First-principles data

We ran r²SCAN on Ti2CrNi in Fm-3m, cubic and found that its CIE 1976 lightness is 79, its CIE 1976 a* coordinate is -1, its CIELAB yellow-blue coordinate b* is -1 and its chroma C* is 2. When ScAg4In in F-43m is calculated with r²SCAN, the CIE 1976 lightness is 86, the CIE 1976 a* coordinate is 0.00, the CIELAB yellow-blue coordinate b* is 1 and the chroma C* is 1. We ran r²SCAN on MgRhCuIn in Pmmm, orthorhombic and found that its CIE 1976 lightness is 74, its CIE 1976 a* coordinate is 4, its CIELAB yellow-blue coordinate b* is 3 and its chroma C* is 5. When Ra2AmOsO6 in Fm-3m, cubic is calculated with r²SCAN, the CIE 1976 lightness is 44, the CIE 1976 a* coordinate is -10, the CIELAB yellow-blue coordinate b* is -3 and the chroma C* is 10. We ran r²SCAN on Sc3Pt2Ga in P4/mmm, tetragonal and found that its CIE 1976 lightness is 76, its CIE 1976 a* coordinate is 1, its CIELAB yellow-blue coordinate b* is 10 and its chroma C* is 10. We ran r²SCAN on TiNiPdIn in F-43m and found that its CIE 1976 lightness is 75, its CIE 1976 a* coordinate is 1, its CIELAB yellow-blue coordinate b* is -2 and its chroma C* is 2. We ran r²SCAN on Ru2TiAl in P4/mmm and found that its CIE 1976 lightness is 77, its CIE 1976 a* coordinate is -3, its CIELAB yellow-blue coordinate b* is -3 and its chroma C* is 4. When Sr2ScPd7P3 in I-4m2 is calculated with r²SCAN, the CIE 1976 lightness is 77, the CIE 1976 a* coordinate is 0.00, the CIELAB yellow-blue coordinate b* is 11 and the chroma C* is 11. We ran r²SCAN on Fe2CrAl in P4mm, tetragonal and found that its CIE 1976 lightness is 80, its CIE 1976 a* coordinate is 1, its CIELAB yellow-blue coordinate b* is 4 and its chroma C* is 4. When Y4RhPd2 in R-3m, rhombohedral is calculated with r²SCAN, the CIE 1976 lightness is 74, the CIE 1976 a* coordinate is 3, the CIELAB yellow-blue coordinate b* is 7 and the chroma C* is 8. When ZrNb2Sb in Cmcm, orthorhombic is calculated with r²SCAN, the CIE 1976 lightness is 77, the CIE 1976 a* coordinate is 2, the CIELAB yellow-blue coordinate b* is 0.00 and the chroma C* is 2. We ran r²SCAN on YFeRh4Ga2 in P4/mmm, tetragonal and found that its CIE 1976 lightness is 78, its CIE 1976 a* coordinate is 1, its CIELAB yellow-blue coordinate b* is -1 and its chroma C* is 1.